Simulation summary

AlGa3La2Rh4 in P-4m2 by DFT (r2SCAN) => ⟨V_Bader⟩(La) 21.2 Å3, ⟨V_Bader⟩(Rh) 22.9 Å3, ⟨V_Bader⟩(Ga) 15.0 Å3, ⟨V_Bader⟩(Al) 9.1 Å3